First-principles data

1. Cu5 Fe4 In10 Mn1 O25 [Amm2]: r2SCAN+U mean atomic volume 12.7 Å3/atom
2. Mg2 Se1 Te1 [Cm], at a temperature of 300 K: r2SCAN+rVV10 cubic anharmonic force as a percentage of the harmonic force at classical thermal displacements 22, Γ_4ph as a percentage of Γ_total for heat-carrying phonons 15, Wigner coherence term as a percentage of total κL 1
3. B3 Ga2 Li2 O9 Rb1 [P2/c], at a temperature of 600 K: r2SCAN meta-GGA upper cut-off frequency enclosing 90% of the integrated spectral thermal conductivity κ(ω) for 100 nm grains 262 cm^-1
4. Al7 La1 Zn5 [Imm2]: r2SCAN meta-GGA ε′(633 nm) -33, imaginary permittivity ε″ at 633 nm 26
5. Am1 Mg3 P3 [P63/mmc]: r2SCAN meta-GGA density of states at the Fermi energy including spin-orbit interaction 0.29 per eV per atom
6. Cl8 Pt1 Sr2 [C2/m]: HSE06 hybrid DFT theoretical E_gap 2.96 eV
7. Fe1 Ga3 Sc3 [C2/m]: r2SCAN meta-GGA formation energy from the elements -0.53 eV/atom
8. Ba4 S5 Sr1 [Immm]: r2SCAN+rVV10 m*h,b 0.79 m_0, a-axis hole mass mh,a 1.0 m_0, effective mass of holes in the c direction 1.0 m_0